Within r2SCAN, CuZnSn (space group F-43m) is found to have a unit cell volume of 216.0 Å³ and a number of atoms in the cell of 12.

Within rev-vdW-DF2, VW3S3Se5 (space group P3m1) is found to have a unit cell volume of 231.9 Å³, a number of atoms in the cell of 12 and a volume per atom of 19.32 Å³.

Within r2SCAN, TiPt7 (space group I4/mmm) is found to have a unit cell volume of 242.9 Å³, a number of atoms in the cell of 16 and a volume per atom of 15.18 Å³.

ordered Hg0.2Mg0.8S0.2Se0.8 (space group R3m) was studied in r2SCAN, where its unit cell volume (hexagonal axes) equals 785.4 Å³ and its number of atoms in the cell equals 30.